Computed values

vdW-DF3-opt2 predicts that Mg2Ga2S5 [P-3m1, #164] has a net moment per formula unit of 0.00 μB.

r2SCAN meta-GGA gives BaSi(BO3)2 [R-3, #148] a net moment per formula unit of 0.00 μB.

r2SCAN meta-GGA predicts that GdMgCu4 [F-43m, #216] has a net moment per formula unit of 0.00 μB.

r2SCAN+rVV10 gives K2NpPuS4 [P2/m, #10] a net moment per formula unit of 9.00 μB.

DFT (PBE) gives LaRhS3 [Pnma, #62] a net moment per formula unit of 0.00 μB.

r2SCAN meta-GGA predicts that SrAgAlGe2 [I-4m2] has a net moment per formula unit of 0.00 μB.

DFT (PBEsol) gives NiCo3 [Pmmm] (remark: another spin order may be lower) a net moment per formula unit of 5.49 μB.

r2SCAN+rVV10 gives NaScS2 [R-3m, #166] a net moment per formula unit of 0.00 μB.

HSE06 hybrid DFT predicts that PbO2 [I4/m, #87] has a net moment per formula unit of 0.00 μB.

r2SCAN+rVV10 predicts that PdTe4 [Pmna, #53] has a net moment per formula unit of 0.00 μB.

r2SCAN meta-GGA predicts that TlAgS [P4/nmm, #129] has a net moment per formula unit of 0.00 μB.

r2SCAN+rVV10 gives FeTa2Se6 [P63/mcm, #193] a net moment per formula unit of 0.00 μB.